{"compound": "non-crystalline Ge₅Te₅₂Se₄₃ (at.%)", "method": "r²SCAN+rVV10", "remark": "a learned potential made the glass", "density [g/cm³]": 5.14}